formula; symmetry; method; result
Rb2W2O3(O2)4·3H2O; P-1; r2SCAN meta-GGA; magnetic moment 0.0 μB/atom
NiMnV4O12; C2; HSE06 hybrid DFT; calculated E_gap 2.7 eV